First-principles data

According to r2SCAN, a dilute Cu solute in ZrTe [P-6m2] (remark: it replaces Zr; with a chemical potential of -0.74 eV for the replaced atom) has a heat of solution from its element of 1.64 eV.